Simulation summary

orthorhombic CoO8SbSr4 (space group Cmmm), at a temperature of 300 K by r2SCAN+U → a-axis lattice thermal conductivity 1.9 W/m·K, κ_lat (b axis) 1.6 W/m·K, c-axis phonon thermal conductivity kph 1.9 W/m·K
monoclinic B2FeO6Sn2 (space group C2/m), at a temperature of 300 K by r2SCAN+U+rVV10 → a-axis lattice thermal conductivity 2.9 W/m·K, κ_lat (b axis) 3.0 W/m·K, c-axis phonon thermal conductivity kph 1.5 W/m·K
rhombohedral Al4As4CdSe (space group R3m), at a temperature of 300 K by r2SCAN meta-GGA → phonon thermal conductivity 16 W/m·K, isotopically pure lattice thermal conductivity 16 W/m·K, lattice thermal conductivity κL for 100 nm grains 8.4 W/m·K, lattice thermal diffusivity (D_lat) 10 mm²/s, CV per unit volume 1.56 MJ/(m³ K), anharmonic phonon line width in % of frequency (heat-capacity-weighted average) 0.63
trigonal GeI6Mg2 (space group P-31m), at a temperature of 300 K by r2SCAN+rVV10 → phonon thermal conductivity 1.6 W/m·K, isotopically pure lattice thermal conductivity 1.6 W/m·K, lattice thermal conductivity κL for 100 nm grains 1.2 W/m·K, lattice thermal diffusivity (D_lat) 1.4 mm²/s, CV per unit volume 1.16 MJ/(m³ K), anharmonic phonon line width in % of frequency (heat-capacity-weighted average) 5.8
monoclinic HLiMnO5S (space group P2_1/c), at a temperature of 300 K by r2SCAN+U → phonon thermal conductivity 2.8 W/m·K, isotopically pure lattice thermal conductivity 2.8 W/m·K, lattice thermal conductivity κL for 100 nm grains 2.2 W/m·K, lattice thermal diffusivity (D_lat) 1.1 mm²/s, CV per unit volume 2.48 MJ/(m³ K)
Nd3BeCrS7 (space group P63), at 600 K by r2SCAN meta-GGA → phonon thermal conductivity 1.4 W/m·K, isotopically pure lattice thermal conductivity 1.4 W/m·K, lattice thermal conductivity κL for 100 nm grains 1.1 W/m·K, lattice thermal diffusivity (D_lat) 0.73 mm²/s, CV per unit volume 1.87 MJ/(m³ K), anharmonic phonon line width in % of frequency (heat-capacity-weighted average) 3.4
CuTaO3 (space group C2/m), at 300 K by r2SCAN meta-GGA → a-axis lattice thermal conductivity 3.6 W/m·K, κ_lat (b axis) 2.6 W/m·K, c-axis phonon thermal conductivity kph 3.4 W/m·K
trigonal Mg3Nb6O11 (space group P-3m1), at a temperature of 300 K by r2SCAN meta-GGA → phonon thermal conductivity 18 W/m·K, isotopically pure lattice thermal conductivity 18 W/m·K, lattice thermal conductivity κL for 100 nm grains 8.4 W/m·K, lattice thermal diffusivity (D_lat) 6.8 mm²/s, CV per unit volume 2.67 MJ/(m³ K), anharmonic phonon line width in % of frequency (heat-capacity-weighted average) 0.74
YNi2SbO6 (space group R3), at 600 K by r2SCAN+U → phonon thermal conductivity 4.3 W/m·K, isotopically pure lattice thermal conductivity 4.3 W/m·K, lattice thermal conductivity κL for 100 nm grains 3.1 W/m·K, lattice thermal diffusivity (D_lat) 1.3 mm²/s, CV per unit volume 3.34 MJ/(m³ K), anharmonic phonon line width in % of frequency (heat-capacity-weighted average) 3.7
orthorhombic Ga2Te5 (space group Cmc2_1), at a temperature of 600 K by r2SCAN+rVV10 → a-axis lattice thermal conductivity 2.7 W/m·K, κ_lat (b axis) 0.70 W/m·K, c-axis phonon thermal conductivity kph 0.37 W/m·K
NiRhAsO6 (space group P-31c), at 300 K by r2SCAN+U → a-axis lattice thermal conductivity 17 W/m·K, κ_lat (b axis) 17 W/m·K, c-axis phonon thermal conductivity kph 9.4 W/m·K
orthorhombic CaCl2O4 (space group Ccce), at a temperature of 300 K by r2SCAN+rVV10 → a-axis lattice thermal conductivity 6.1 W/m·K, κ_lat (b axis) 1.3 W/m·K, c-axis phonon thermal conductivity kph 5.0 W/m·K